Formula; Space group; Theory; Im ε_inter at ħω = 0.5 eV; Im ε_inter at ħω = 0.75 eV; Im ε_inter at ħω = 1 eV; Im ε_inter at ħω = 1.25 eV; Im ε_inter at ħω = 1.5 eV; Im ε_inter at ħω = 2 eV
Zn₂Pd₃Sr; P6/mmm, no. 191; r2SCAN; 31; 11; 9.2; 17; 24; 17